Computed values

## tetragonal Cd2Si2Sr (space group I4/mmm, #139), with the lattice vectors of SrCd2Ge2
r2SCAN results
average DOS within approximately ±0.2 eV of the Fermi level: 0.400 states/eV per atom

## rhombohedral La2Zn17 (space group R-3m, #166)
PBE results
bulk elastic modulus: 76 GPa

## hexagonal AsCdCs (space group P63/mmc, #194), compare: structure
LDA results
V_LDA: 32.44 Å^3/atom
formation energy in the local density approximation: -0.411 eV/atom

## Sr2NI (space group R-3m)
r2SCAN+rVV10 results
mass per unit volume: 4.94 g/cm3
energy relative to competing phases: -82 meV atom⁻¹
cohesive energy per atom: 3.88 eV/atom